Y2Cu4AgGa3 (space group P-4m2) / r²SCAN / C11 124 GPa / C12 83.4 GPa / C13 92.9 GPa / C33 131 GPa / C44 36.9 GPa / C66 36.0 GPa